Simulation summary

monoclinic CuSnTeO6 (C2/c) | r2SCAN+U | E_above_hull: 78 meV per atom | calculated density: 6.36 g/cm3 | ΔH_f (incl. SOC): -1.251 eV per atom
orthorhombic U3B2C4 (Immm) | DFT (r2SCAN) | B–C nearest-neighbor distance: 1.56 angstrom | U–C nearest-neighbor distance: 2.34 angstrom
orthorhombic Sc3Pd5 (Cmmm) | DFT (r2SCAN) | DOS at the Fermi level: 0.50 per eV per atom
LiGdAu2 (P63/mmc) | DFT (r2SCAN) | abs(C_Q) for Gd: 291 MHz | highest-frequency Gd NQR line: 146 MHz
monoclinic Cs2ThCl4F2 (C2/m) | r2SCAN+rVV10 | EFG tensor eigenvalue V_zz for F: -0.82 ×10²¹ V/m² | η of the EFG at F: 0.34
antiperovskite Sr3SnO, Sn self-interstitial (Sn_i) | r2SCAN+rVV10 with HSE06 band edges (remark: further charges may be stable) | trap level E_t − E_v (−/2−): 0.15 eV | trap depth E_c − E_t (−/2−): 0.01 eV
monoclinic C2H3ClCu2N4S (C2/c) | r2SCAN+rVV10 | E_above_hull: 311 meV per atom | cohesive energy: 4.19 eV per atom | calculated density: 2.80 g/cm3
monoclinic Ca5P8 (C2/m) | DFT (r2SCAN) | band gap pressure coefficient: -26.1 meV/GPa | calculated band gap volume deformation potential: 1.47 eV | calculated volume deformation potential of the minimum direct band gap: 1.58 eV | bulk modulus under hydrostatic loading: 56.4 GPa